Computed values

Formula & Symmetry & Functional & r2SCAN Sommerfeld coefficient [mJ/(mol K²)] \\
\hline
Zr2MoIn & P4/mmm, No. 123 & r2SCAN with the coupling to phonons & 7.75 \\
rock-salt LaO & - & r2SCAN with the coupling to phonons & 5.20 \\
RbAg3Al2 & Cmcm, No. 63 & r2SCAN with the coupling to phonons & 4.31 \\